According to r²SCAN, As2 Cu1 Y1 Zn1 [P3m1] has a magnetic moment of 0.00 μB/formula unit.
At the rev-vdW-DF2 level, K2Sn2Se3 [P213] shows a magnetic moment of 0.00 μB/formula unit.
According to r²SCAN, AuGaZrO4 [C2/c] has a magnetic moment of 0.00 μB/formula unit.
According to r²SCAN, Cs3WAsSe3 [Pnma] has a magnetic moment of 0.00 μB/formula unit.
At the r²SCAN level, Mo2CoNiSi2 [R-3m] (remark: another spin order may be lower) shows a magnetic moment of 2.50 μB/formula unit.
At the r²SCAN+U+rVV10 level, Cd2 I6 Mn1 [P-31m] shows a magnetic moment of 0.00 μB/formula unit.
At the r²SCAN level, Gd1 O4 Ru1 [C2/c] shows a magnetic moment of 0.00 μB/formula unit.
At the r²SCAN+rVV10 level, Ir3BSb [P-1] shows a magnetic moment of 0.00 μB/formula unit.
According to r²SCAN, Pb1 Pu2 Ru1 [P4/mmm] has a magnetic moment of 0.00 μB/formula unit.
According to r²SCAN, Ca3TeO6 [P21/c] has a magnetic moment of 0.00 μB/formula unit.
According to r²SCAN, Li1 Mn1 Np2 O8 [Cmmm] has a magnetic moment of 0.00 μB/formula unit.
According to r²SCAN+rVV10, KBa3Ga5Se10Cl2 [P1] has a magnetic moment of 0.00 μB/formula unit.
At the r²SCAN+U level, ZnMnSi2O6 [C2/c] shows a magnetic moment of 0.00 μB/formula unit.
According to r²SCAN, B1 N2 O1 P1 [Cc] has a magnetic moment of 0.00 μB/formula unit.
At the HSE level, Bi2WO6 [Aea2] shows a magnetic moment of 0.00 μB/formula unit.
At the r²SCAN level, B2 Eu1 H2 O5 [P31m] (remark: the magnetic order is undecided) shows a magnetic moment of 7.0 μB/formula unit.
According to r²SCAN, Ba2MnIrSi2 [P-4m2] (remark: the magnetic order is undecided) has a magnetic moment of 2.8 μB/formula unit.
According to HSE, h-magnesia has a magnetic moment of 0.00 μB/formula unit.
According to r²SCAN, N6 O1 Zr6 [R3m] has a magnetic moment of 0.00 μB/formula unit.
At the revPBE level, manganese(IV) oxide [P42nm] shows a magnetic moment of 0.00 μB/formula unit.
According to GGA-PBE, Au1 La2 Mn3 Si4 [P-4m2] (remark: another spin order may be lower) has a magnetic moment of 6.40 μB/formula unit.
At the r²SCAN+U level, Ni13 O16 Zn3 [P4/mmm] shows a magnetic moment of 0.00 μB/formula unit.
At the r²SCAN+D4 level, I1 Ir1 Te2 [Pca21] shows a magnetic moment of 0.00 μB/formula unit.
At the r²SCAN+rVV10 level, C4H3ON [P-1] shows a magnetic moment of 0.00 μB/formula unit.